{"compound": "GaMn2Zr3", "space_group": "P4/mmm, tetragonal", "method": "r²SCAN", "400–700 nm absorption cross section per volume of a sphere in water in the small-particle limit [μm²/μm³]": 15, "700–1350 nm absorption cross section per volume of a sphere in water in the small-particle limit [μm²/μm³]": 3.6}
{"compound": "Ga3Pt2Y", "space_group": "P6/mmm, hexagonal", "method": "GGA-PBEsol", "K_0 [GPa]": 142}
{"compound": "FeHf", "space_group": "Pm-3m, cubic", "method": "r²SCAN", "single-crystal elastic constant C11 [GPa]": 301, "single-crystal elastic constant C12 [GPa]": 84.9, "single-crystal elastic constant C44 [GPa]": 71.9}
{"compound": "Pd3WMo2Hf6", "space_group": "Cmmm, orthorhombic", "method": "r²SCAN", "ρ [g/cm³]": 13.50, "mean nearest-neighbour distance [Å]": 2.847, "a [Å]": 4.697, "unit-cell parameter b [Å]": 14.10, "lattice constant c [Å]": 6.556, "average distance from Mo to its 8 nearest neighbors [Å]": 2.833}
{"compound": "cubic BAs", "method": "r²SCAN+rVV10", "magnetization M [Bohr magnetons per atom]": 0.00}
{"compound": "AgTlTe", "space_group": "Pnma, orthorhombic", "method": "r²SCAN+rVV10", "remark": "without LO-TO splitting", "top zone-centre optical mode [1/cm]": 137}
{"compound": "GaIn3P4 (100) surface", "space_group": "I-42m, tetragonal", "system": "d_slab = 11.5 Å", "method": "r²SCAN", "surface energy [J/m2]": 1.08}
{"compound": "C15 Co2Ti", "space_group": "Fd-3m, cubic", "method": "PET-OMat-S (machine-learned potential)", "K_0 [GPa]": 169}
{"compound": "PuPa2Ca3As6", "space_group": "C2/m, monoclinic", "method": "r²SCAN+rVV10", "magnetization [T]": 0.22, "P(E_F) [%]": 84}
{"compound": "hafnium(10-10) [P6_3/mmc] grown on arsenic telluride (100) [C2/m]", "method": "r²SCAN+rVV10", "shortest interatomic distance across the interface [Å]": 2.61, "interface dipole [eV]": -0.22}
{"compound": "Mg2Na2O3", "space_group": "P2_1/c, monoclinic", "method": "r²SCAN", "average QTAIM charge of Na [e]": 0.85, "average QTAIM charge of Mg [e]": 1.72, "average QTAIM charge of O [e]": -1.71}
{"compound": "AuSn", "space_group": "R-3m, rhombohedral", "method": "HSE12", "remark": "doubtful: it relaxed to a cell whose proportions differ from the given one's by over 8%", "electronic density of states near the Fermi level (within about 0.2 eV) [states/eV per atom]": 0.330, "mean Fermi speed [10⁵ m/s]": 15.26, "relative energy vs. the P63/mmc polymorph [meV/atom]": 75.69}